Formula, Symmetry, Functional, Result
KCdI3, Pm-3m, PBEsol, unit cell volume 201.2 Å³; number of atoms in the cell 5
oP32-Ge, -, r2SCAN, unit cell volume (32 atoms) 752.6 Å³